First-principles data

| compound | space group | theory | magnetic moment per atom [μB per atom] |
|---|---|---|---|
| rhombohedral manganese(II) carbodiimide | R-3m, no. 166 | revPBE0 | 0.00 |
| monoclinic TiNb2HfO8 | P2/m, no. 10 | SCAN | 0.17 |